| compound | space group | theory | result |
|---|---|---|---|
| L12 Pt3Zn | Pm-3m | MACE-MPA-0 (machine-learned potential) | unit cell volume (Z = 1) 60.56 Å³; volume per atom 15.14 Å³ |
| MgZn3STe3 | Amm2 | DFT (PBEsol) | cell volume V (16 atoms) 428.3 Å³; volume per atom 26.77 Å³ |